First-principles data

[r2SCAN shifted to the HSE06 gap] Al(IO3)3 (aluminum iodate) in P6_3: refractive index at long wavelengths = 1.99, electronic permittivity = 3.95, refractive index at 589 nm = 2.04, birefringence at long wavelengths = 0.135, birefringence at 589 nm = 0.149, Abbe number = 28
[r2SCAN shifted to the HSE06 gap] Ca2BiVO6 in Cmc2_1: refractive index at long wavelengths = 2.01, electronic permittivity = 4.04, refractive index at 589 nm = 2.06, birefringence at long wavelengths = 0.095, birefringence at 589 nm = 0.106, Abbe number = 26
[r2SCAN shifted to the HSE06 gap] MgZrPd2Sb2 in I-42d: refractive index at long wavelengths = 4.28, electronic permittivity = 18.3, refractive index at 589 nm = 4.46, birefringence at long wavelengths = 0.001, birefringence at 589 nm = 0.174, onset of direct absorption at 1 per μm = 0.99 eV
[r2SCAN+U shifted to the HSE06 gap] Sr2NiF8 in C2/m: refractive index at long wavelengths = 1.61, electronic permittivity = 2.60, refractive index at 589 nm = 1.65, birefringence at long wavelengths = 0.082, birefringence at 589 nm = 0.102, Abbe number = 20